Simulation summary

* InAlN2 (space group P3m1): optB88-vdW unit-cell volume 53.58 Å³, number of formula units Z 1
* Ag5SbTe4 (space group C2/m, monoclinic): DFT-PBEsol conventional cell volume 492.8 Å³, number of formula units Z 2
* LaTiO3 (space group R-3c): r2SCAN+U unit-cell volume (hexagonal axes, Z = 6) 375.9 Å³, volume per atom 12.53 Å³
* ThSiO4 (space group I41/amd): DFT (r2SCAN) cell volume V (24 atoms) 323.8 Å³
* Cd2ZnO3 (space group P-3m1, trigonal): HSE06+D3 unit cell volume 69.36 Å³, number of atoms in the cell 6
* In4Se3S (space group P3m1, trigonal): r2SCAN+D3(BJ) conventional cell volume 460.7 Å³, number of formula units Z 2, volume per atom 28.80 Å³
* CaDyTiNbO4N2 (space group Pc, monoclinic): MS2 unit cell volume (20 atoms) 235.2 Å³, volume per atom 11.76 Å³
* CsCu2I3 (space group Cmcm, orthorhombic): PBE+D3 volume of the unit cell 807.8 Å³, number of atoms in the cell 24, volume per atom 33.66 Å³
* AgVTeO6 (space group P-31c): r2SCAN+U volume of the unit cell (Z = 2) 226.8 Å³, volume per atom 12.60 Å³
* Ir8Rh (space group I4/mmm, tetragonal): SevenNet-0 (machine-learned potential) volume of the conventional unit cell (18 atoms) 261.4 Å³
* Ru2Rh (space group C2/m): DFT (r2SCAN) volume of the conventional unit cell (12 atoms) 163.4 Å³
* TiVS2Se2 (space group P-3m1, trigonal): rVV10 unit cell volume 120.6 Å³, number of atoms in the cell 6, volume per atom 20.10 Å³
* BaSrBe4P4 (space group C2/m, monoclinic): DFT (r2SCAN) unit cell volume 349.6 Å³, number of formula units Z 2
* FeB (space group Cmcm, orthorhombic): DFT-PBE conventional cell volume (Z = 4) 63.84 Å³
* InI2 (space group Pnna, orthorhombic): r2SCANh cell volume (24 atoms) 1076 Å³
* Ba6MgPbO2 (space group Fm-3m, cubic): PET-MAD-S 1.6 (machine-learned potential) volume of the conventional unit cell (40 atoms) 1340 Å³, volume per atom 33.51 Å³
* Ba3Mn4Hg6In (space group Immm): DFT-PBE conventional cell volume (28 atoms) 758.5 Å³
* TaSiC2 (space group P63mc, hexagonal): DFT-PBE unit cell volume (8 atoms) 99.46 Å³
* BaMn2N2 (space group P-3m1, trigonal): DFT (r2SCAN) unit cell volume (5 atoms) 73.80 Å³, volume per atom 14.76 Å³
* YbGa2Se4 (space group Cccm, orthorhombic): r2SCAN+rVV10 cell volume (28 atoms) 683.8 Å³
* CdMg3S4 (space group R-3m, rhombohedral): DFT-PBEsol unit-cell volume (hexagonal axes, 24 atoms) 432.2 Å³
* SrCaTi2O6 (space group Imm2): rigid-ion Morse (force field) volume of the unit cell 234.1 Å³, number of formula units Z 2
* CsRbF4 (space group P4/mmm, tetragonal): DFT (r2SCAN) volume of the conventional unit cell 120.0 Å³, number of formula units Z 1, volume per atom 19.99 Å³
* Ca5MnP4 (space group Cm, monoclinic): MACE-MPA-0 (machine-learned potential) (remark: not the ground state) volume of the conventional unit cell (Z = 2) 485.2 Å³, volume per atom 24.26 Å³